C4HF3N2O (space group P21/c) by r2SCAN+rVV10 -> hole mass (along b) 7.5 m_e, hole mass (at 3° from c) 26 m_e